## Bi$_{2}$NiPtO$_{6}$ [No. 146], at 300 kelvin
r2SCAN+U results
lattice contribution to the thermal conductivity parallel to a: 4.7 W/(m K)
lattice thermal conductivity κ$_{l}$ in the b direction: 4.7 W/(m K)
κ$_{L}$ along c: 5.3 W/(m K)

## Cu2ScO4 [C2/c], at 600 K
DFT (r2SCAN) results
phonon thermal conductivity (κ$_{ph}$): 6.2 W/(m K)
k$_{L}$ (no isotope scattering): 6.3 W/(m K)
lattice thermal conductivity at a grain size of 100 nm: 5.0 W/(m K)
thermal diffusivity due to phonons: 1.6 mm²/s
ρc_v: 3.89 MJ/(m³ K)
anharmonic phonon linewidth as a percentage of phonon frequency (weighted by heat capacity): 2.4

## WOF3 [P212121], at 300 K
r2SCAN+U results
lattice contribution to the thermal conductivity parallel to a: 1.9 W/(m K)
lattice thermal conductivity κ$_{l}$ in the b direction: 3.1 W/(m K)
κ$_{L}$ along c: 2.2 W/(m K)

## D022 VPt$_{3}$ [No. 139], at 300 kelvin
DFT (r2SCAN) results
remark: metallic, and in good metals electrons carry most of the heat; the lattice part leaves out scattering by electrons, so may be too high
lattice contribution to the thermal conductivity parallel to a: 6.3 W/(m K)
lattice thermal conductivity κ$_{l}$ in the b direction: 6.3 W/(m K)
κ$_{L}$ along c: 5.7 W/(m K)

## CeHf$_{7}$O$_{16}$ [No. 2], at 600 kelvin
DFT (r2SCAN) results
phonon thermal conductivity (κ$_{ph}$): 2.9 W/(m K)
k$_{L}$ (no isotope scattering): 2.9 W/(m K)
lattice thermal conductivity at a grain size of 100 nm: 2.6 W/(m K)
thermal diffusivity due to phonons: 0.91 mm²/s
ρc_v: 3.22 MJ/(m³ K)
anharmonic phonon linewidth as a percentage of phonon frequency (weighted by heat capacity): 4.3

## BeZnSi$_{2}$As$_{4}$ [No. 82], at 600 kelvin
DFT (r2SCAN) results
phonon thermal conductivity (κ$_{ph}$): 17 W/(m K)
k$_{L}$ (no isotope scattering): 18 W/(m K)
lattice thermal conductivity at a grain size of 100 nm: 6.8 W/(m K)
thermal diffusivity due to phonons: 8.8 mm²/s
ρc_v: 1.97 MJ/(m³ K)
anharmonic phonon linewidth as a percentage of phonon frequency (weighted by heat capacity): 1.1

## MgGa$_{2}$SiN$_{4}$ [No. 121], at 300 kelvin
DFT (r2SCAN) results
lattice contribution to the thermal conductivity parallel to a: 89 W/(m K)
lattice thermal conductivity κ$_{l}$ in the b direction: 89 W/(m K)
κ$_{L}$ along c: 81 W/(m K)

## InRuO4 [P2/c], at 300 K
DFT (r2SCAN) results
phonon thermal conductivity (κ$_{ph}$): 14 W/(m K)
k$_{L}$ (no isotope scattering): 14 W/(m K)
lattice thermal conductivity at a grain size of 100 nm: 8.0 W/(m K)
thermal diffusivity due to phonons: 5.2 mm²/s
ρc_v: 2.69 MJ/(m³ K)
anharmonic phonon linewidth as a percentage of phonon frequency (weighted by heat capacity): 1.1

## CaGeF [No. 166], at 600 kelvin
DFT (r2SCAN) results
lattice contribution to the thermal conductivity parallel to a: 2.1 W/(m K)
lattice thermal conductivity κ$_{l}$ in the b direction: 2.1 W/(m K)
κ$_{L}$ along c: 2.0 W/(m K)

## AgBiZrS4 [Imma], at 300 K
DFT (r2SCAN) results
lattice contribution to the thermal conductivity parallel to a: 1.9 W/(m K)
lattice thermal conductivity κ$_{l}$ in the b direction: 1.7 W/(m K)
κ$_{L}$ along c: 1.8 W/(m K)

## Co2(AsO4)Cl [P21/m], at 600 K
r2SCAN+U results
lattice contribution to the thermal conductivity parallel to a: 2.3 W/(m K)
lattice thermal conductivity κ$_{l}$ in the b direction: 2.5 W/(m K)
κ$_{L}$ along c: 1.5 W/(m K)

## A15 Nb$_{3}$Rh, at 600 kelvin
DFT (r2SCAN) results
remark: metallic, and in good metals electrons carry most of the heat; by r2SCAN, their part is 23 W/(m K) at 300 K; the lattice part leaves out scattering by electrons, so may be too high
phonon thermal conductivity (κ$_{ph}$): 17 W/(m K)
k$_{L}$ (no isotope scattering): 17 W/(m K)
lattice thermal conductivity at a grain size of 100 nm: 12 W/(m K)
thermal diffusivity due to phonons: 7.0 mm²/s
ρc_v: 2.39 MJ/(m³ K)
anharmonic phonon linewidth as a percentage of phonon frequency (weighted by heat capacity): 0.52